Computed values

Crystal; Space group; Method; Result
YAgOSe; P4/nmm, #129; MACE-MPA-0 (machine-learned potential); "elastic stiffness c44 11.22 GPa; ν_VRH 0.332; longitudinal wave speed cL in a polycrystal 3.834 km/s; transverse sound velocity vt of the polycrystalline aggregate 1.922 km/s; Debye temperature (elastic) 241.0 K"
CdCoTeO6; P-31c; r²SCAN+U; me* (∥ ab) 4.3 m_0